First-principles data

crystal; space group; method; unit cell volume [Å³]; number of formula units Z
zinc-blende GaSb; F-43m; DFT-PBEsol; 228.2; 4